BaCu2 (space group P6/mmm) / r2SCAN with the coupling to phonons / Sommerfeld coefficient γ in r2SCAN 3.61 mJ/(mol K²)
CaTi3Bi4 (space group Fmmm) / r2SCAN with the coupling to phonons / Sommerfeld coefficient γ in r2SCAN 7.87 mJ/(mol K²)
Heusler LuCu2In / r2SCAN with the coupling to phonons / Sommerfeld coefficient γ in r2SCAN 4.30 mJ/(mol K²)
Y3Sc6Tl2PbC3 (space group P-3m1, trigonal) / r2SCAN with the coupling to phonons / Sommerfeld coefficient γ in r2SCAN 12.98 mJ/(mol K²)
InPb (space group R-3m) / r2SCAN with the coupling to phonons / Sommerfeld coefficient γ in r2SCAN 5.72 mJ/(mol K²)
Hf2Mo3Zn (space group R-3m, rhombohedral) / r2SCAN with the coupling to phonons / Sommerfeld coefficient γ in r2SCAN 29.78 mJ/(mol K²)
ThRh2Ge2 (space group P4/nmm, tetragonal) / r2SCAN with the coupling to phonons / Sommerfeld coefficient γ in r2SCAN 11.96 mJ/(mol K²)
PtCuSi (space group Pnma, orthorhombic) / r2SCAN with the coupling to phonons / Sommerfeld coefficient γ in r2SCAN 2.87 mJ/(mol K²)